Formula & Space group & Functional & Cell volume [Å³] & Number of formula units Z & Volume per atom [Å³] \\
\hline
AlSrIO6 & P-31c & DFT (r2SCAN) & 238.1 & 2 & 13.23 \\